At the HSE06+SOC level, holes in AlAsS3 [C2/m] shows a highest power factor over relaxation time (300 K) of 18 ×10¹⁰ W/(m K² s), a highest power factor over relaxation time (600 K) of 28 ×10¹⁰ W/(m K² s) and a highest power factor over relaxation time (900 K) of 36 ×10¹⁰ W/(m K² s).
At the r²SCAN+SOC level, n-type carriers in AgC3N2H6S [P-1] shows a highest power factor over relaxation time (300 K) of 5.4 ×10¹⁰ W/(m K² s), a highest power factor over relaxation time (600 K) of 12 ×10¹⁰ W/(m K² s) and a highest power factor over relaxation time (900 K) of 17 ×10¹⁰ W/(m K² s).
According to r²SCAN+SOC, valence-band holes in MgGeN2 [I-42d] has a highest power factor over relaxation time (300 K) of 32 ×10¹⁰ W/(m K² s), a highest power factor over relaxation time (600 K) of 64 ×10¹⁰ W/(m K² s) and a highest power factor over relaxation time (900 K) of 73 ×10¹⁰ W/(m K² s).
At the r²SCAN+SOC level, valence-band holes in BaAl2O(BO3)2 [R32] (remark: The holes are so heavy that they may hop rather than move in bands, which the calculation assumes) shows a highest power factor over relaxation time (300 K) of 15 ×10¹⁰ W/(m K² s), a highest power factor over relaxation time (600 K) of 16 ×10¹⁰ W/(m K² s) and a highest power factor over relaxation time (900 K) of 17 ×10¹⁰ W/(m K² s).
According to HSE06+SOC, valence-band holes in Bi3In5S12 [C2/m] has a highest power factor over relaxation time (300 K) of 5.6 ×10¹⁰ W/(m K² s), a highest power factor over relaxation time (600 K) of 7.2 ×10¹⁰ W/(m K² s) and a highest power factor over relaxation time (900 K) of 8.2 ×10¹⁰ W/(m K² s).
At the HSE06+SOC level, valence-band holes in YBO3 [Cmcm] shows a highest power factor over relaxation time (300 K) of 19 ×10¹⁰ W/(m K² s), a highest power factor over relaxation time (600 K) of 32 ×10¹⁰ W/(m K² s) and a highest power factor over relaxation time (900 K) of 36 ×10¹⁰ W/(m K² s).
At the HSE06+SOC level, electrons in CuScS2 [P3m1] shows a highest power factor over relaxation time (300 K) of 16 ×10¹⁰ W/(m K² s), a highest power factor over relaxation time (600 K) of 50 ×10¹⁰ W/(m K² s) and a highest power factor over relaxation time (900 K) of 86 ×10¹⁰ W/(m K² s).
At the r²SCAN+SOC level, valence-band holes in Na2CaP4O12 [P4/nbm] shows a highest power factor over relaxation time (300 K) of 4.4 ×10¹⁰ W/(m K² s) and a highest power factor over relaxation time (600 K) of 7.1 ×10¹⁰ W/(m K² s).
According to HSE06+SOC, n-type carriers in Al3BC [P63/mmc] has a highest power factor over relaxation time (300 K) of 8.4 ×10¹⁰ W/(m K² s), a highest power factor over relaxation time (600 K) of 29 ×10¹⁰ W/(m K² s) and a highest power factor over relaxation time (900 K) of 60 ×10¹⁰ W/(m K² s).
According to HSE06+SOC, n-type carriers in Cu2SiSe3 [Cc] has a highest power factor over relaxation time (300 K) of 6.5 ×10¹⁰ W/(m K² s), a highest power factor over relaxation time (600 K) of 17 ×10¹⁰ W/(m K² s) and a highest power factor over relaxation time (900 K) of 26 ×10¹⁰ W/(m K² s).
At the r²SCAN+SOC level, n-type carriers in PtS2 [R-3m] shows a highest power factor over relaxation time (with a coefficient of at least 100 microvolt per K, 300 K) of 23 ×10¹⁰ W/(m K² s).
According to r²SCAN+SOC, valence-band holes in BiMg2AlO6 [R3] has a highest power factor over relaxation time (300 K) of 21 ×10¹⁰ W/(m K² s), a highest power factor over relaxation time (600 K) of 36 ×10¹⁰ W/(m K² s) and a highest power factor over relaxation time (900 K) of 38 ×10¹⁰ W/(m K² s).